Calculated properties

[DFT (LDA)] Y2S in P4/nmm: unit cell volume = 145.8 Å³, number of formula units Z = 2, volume per atom = 24.30 Å³
[DFT-r2SCAN] SrMo2O4(AsO4)2 in P21/c: unit cell volume = 476.7 Å³, number of atoms in the cell = 34